First-principles data

r2SCAN meta-GGA gives LaAsSe (Pnma, orthorhombic) a net magnetic moment per formula unit of 0.00 μB.
HSE06 hybrid DFT gives B1 yttrium mononitride a net magnetic moment per formula unit of 0.00 μB.
HSE06 hybrid DFT gives Co6Mn5Fe (C2/m, monoclinic) (remark: doubtful: it relaxed to a cell whose proportions differ from the given one's by over 8%; another spin order may be lower) a net magnetic moment per formula unit of 35.21 μB.
r2SCAN meta-GGA predicts that CrV2O4 (I41/amd) has a net magnetic moment per formula unit of 8.00 μB.
r2SCAN meta-GGA gives CaMn3O4 (P63mc, hexagonal) a net magnetic moment per formula unit of 0.00 μB.
DFT (PBEsol) gives Fe3Pb2Ge (P-6m2, hexagonal) (remark: another spin order may be lower) a net magnetic moment per formula unit of 6.02 μB.
r2SCAN+U gives Pb2MoO4 (Pc, monoclinic) (remark: the magnetic order is undecided) a net magnetic moment per formula unit of 2.00 μB.
DFT (PBEsol) predicts that IrCo2Ni (P-6m2, hexagonal) (remark: another spin order may be lower) has a net magnetic moment per formula unit of 4.47 μB.